Computed values

[r2SCANh] full-Heusler Ni2HfSn: Debye temperature = 317 K; vs observed: Debye temperature = 280 K (Heusler)